Simulation summary

[DFT (PBE)] LiEuTe (Pnma): net moment per formula unit = 8.00 μB
[r2SCAN meta-GGA] orthorhombic indium orthovanadate: net moment per formula unit = 0.00 μB
[r2SCAN meta-GGA] Ba2NiTaO6 (Fm-3m): net moment per formula unit = 1.0 μB
[r2SCAN meta-GGA] Cs3RbIr2Cl2Br10 (Pmm2) (remark: another spin order may be lower): net moment per formula unit = 2.00 μB
[r2SCAN meta-GGA] Mg2Ir5BeB2 (P4/mbm): net moment per formula unit = 0.00 μB
[r2SCAN meta-GGA] La3Co2N4 (I4/mmm): net moment per formula unit = 0.00 μB
[r²SCAN+rVV10] Na8Au3 (R-3m): net moment per formula unit = 0.00 μB
[r2SCAN meta-GGA] Sn(TeO3)2 (Pa-3): net moment per formula unit = 0.00 μB
[HSE06 hybrid DFT] Sr2HfZrO6 (I4/m): net moment per formula unit = 0.00 μB
[LDA+U+SOC] GdCuSi (P63/mmc): net moment per formula unit = 7.07 μB
[r2SCAN meta-GGA] RbCrPbO4 (Pnma) (remark: another spin order may be lower): net moment per formula unit = 1.00 μB
[r²SCAN+U] SrGdMoO4 (Cmc21): net moment per formula unit = 0.00 μB
[DFT (PBE)] Sr2MnReO6 (I4/mmm): net moment per formula unit = 2.28 μB
[r2SCAN meta-GGA] FeCoNiAu3 (Pm) (remark: another spin order may be lower): net moment per formula unit = 5.79 μB
[r2SCAN meta-GGA] Cu2Ge2SiAs4 (I-4m2): net moment per formula unit = 0.00 μB
[PBE+U] CsFeO2 (P41212): net moment per formula unit = 0.00 μB
[r2SCAN meta-GGA] HfMo (Pm-3m): net moment per formula unit = 0.00 μB
[r²SCAN+U] Mg30CoAlO32 (P4/mmm) (remark: the magnetic order is undecided): net moment per formula unit = 2.00 μB
[r2SCAN meta-GGA] LaNi2Al5 (Immm): net moment per formula unit = 0.00 μB
[r2SCAN meta-GGA] YCu2O4 (C2/c): net moment per formula unit = 0.00 μB
[HSE06+D3] antimony sulfochloride (SbSCl) (Pnma): net moment per formula unit = 0.00 μB
[r²SCAN+U+rVV10] KLiMoCl6 (Cc): net moment per formula unit = 2.00 μB
[r²SCAN+rVV10] PdSeBr (P42/mmc): net moment per formula unit = 0.00 μB
[DFT (PBE)] MgTiNi2Sb2 (P-4m2): net moment per formula unit = 0.00 μB